According to vdW-DF3-opt2, intermetallic Ta2V2WCr (#99) has a volume of the unit cell (Z = 1) of 88.96 Å³.

According to DFT-PBEsol, SbInO3 (R3c) has a volume of the unit cell (hexagonal axes) of 450.4 Å³ and a number of atoms in the cell of 30.

At the optPBE-vdW level, BiSb3Te3 (R-3m) shows a volume of the unit cell (hexagonal axes, 42 atoms) of 1455 Å³.

According to r2SCAN+SOC, the zirconium tantalum carbide ZrTa2C (#65) has a volume of the unit cell (Z = 2) of 130.1 Å³.

At the DFT-PBEsol level, the cesium palladium bromide CsPdBr3 (#12) shows a volume of the unit cell of 716.2 Å³ and a number of formula units Z of 4.

At the DFT (LDA) level, RbKAg2Se2 (P-3m1) shows a volume of the unit cell of 157.6 Å³, a number of formula units Z of 1 and a volume per atom of 26.26 Å³.

At the PET-OMat-S (machine-learned potential) level, intermetallic MnRh6Cd4In (#38) shows a volume of the unit cell (Z = 2) of 392.4 Å³ and a volume per atom of 16.35 Å³.

At the r2SCAN+rVV10 level, K4WGeP4 (I222) shows a volume of the unit cell of 582.6 Å³ and a number of atoms in the cell of 20.

According to rev-vdW-DF2, the lithium erbium sulfide LiErS2 (#194) has a volume of the unit cell of 163.3 Å³ and a number of formula units Z of 2.

According to TM, intermetallic CaYRh4 (#216) has a volume of the unit cell of 420.2 Å³, a number of formula units Z of 4 and a volume per atom of 17.51 Å³.

At the DFT (r2SCAN) level, M-type LuTaO4 shows a volume of the unit cell of 285.4 Å³ and a number of atoms in the cell of 24.

According to DFT-PBE, hexagonal CrSi2 has a volume of the unit cell of 107.5 Å³ and a number of atoms in the cell of 9.

At the PET-OMat-S (machine-learned potential) level, CdGe4Se5 (#139) shows a volume of the unit cell of 460.5 Å³ and a number of atoms in the cell of 20.

At the revTPSS level, intermetallic FeNi (#221) shows a volume of the unit cell of 22.22 Å³, a number of formula units Z of 1 and a volume per atom of 11.11 Å³.

According to r2SCAN+U+rVV10, KNiCl3 (R-3c) has a volume of the unit cell (hexagonal axes, 30 atoms) of 657.9 Å³.

According to DFT (r2SCAN), intermetallic Hf2AuAl3 (#166) has a volume of the unit cell (hexagonal axes) of 310.3 Å³ and a number of formula units Z of 3.